- orthorhombic Rh2Te (space group No. 62): DFT (r2SCAN) states at Fermi level with spin-orbit coupling 0.26 per eV per atom
- rhombohedral Ni2IrPdAl4 (space group No. 166): DFT (r2SCAN) states at Fermi level with spin-orbit coupling 0.33 per eV per atom
- orthorhombic Hf6Fe5Ga (space group No. 71): DFT (r2SCAN) states at Fermi level with spin-orbit coupling 0.45 per eV per atom
- hexagonal ZrPtGa (space group No. 189): DFT (r2SCAN) states at Fermi level with spin-orbit coupling 0.23 per eV per atom
- orthorhombic Hf4GeN2 (space group No. 63): DFT (r2SCAN) states at Fermi level with spin-orbit coupling 0.37 per eV per atom
- hexagonal Sc2Ir12P7 (space group No. 174): DFT (r2SCAN) states at Fermi level with spin-orbit coupling 0.43 per eV per atom, cohesive energy with spin-orbit coupling 5.81 eV/atom
- Ti3NbIr (space group P-1): DFT (r2SCAN) states at Fermi level with spin-orbit coupling 1.02 per eV per atom, cohesive energy with spin-orbit coupling 5.77 eV/atom
- LaMg2PtGe (space group I4mm): DFT (r2SCAN) states at Fermi level with spin-orbit coupling 0.36 per eV per atom
- hexagonal YTaN2 (space group No. 194): DFT (r2SCAN) states at Fermi level with spin-orbit coupling 0.02 per eV per atom, cohesive energy with spin-orbit coupling 6.92 eV/atom
- triclinic SrReON2 (space group No. 1): DFT (r2SCAN) states at Fermi level with spin-orbit coupling 0.17 per eV per atom
- tetragonal WMn3Ni12 (space group No. 123): DFT (r2SCAN) states at Fermi level with spin-orbit coupling 0.56 per eV per atom, cohesive energy with spin-orbit coupling 4.66 eV/atom
- NiPdAu (space group Cmcm): DFT (r2SCAN) states at Fermi level with spin-orbit coupling 0.55 per eV per atom
- Sb4Se3 (space group R-3m): r²SCAN+rVV10 states at Fermi level with spin-orbit coupling 0.07 per eV per atom
- hexagonal LaGaBi2 (space group No. 191): r²SCAN+rVV10 states at Fermi level with spin-orbit coupling 0.28 per eV per atom
- Pd3SbTe (space group Pmc21): DFT (r2SCAN) states at Fermi level with spin-orbit coupling 0.57 per eV per atom
- monoclinic HgSbAs (space group No. 12): r²SCAN+rVV10 states at Fermi level with spin-orbit coupling 0.32 per eV per atom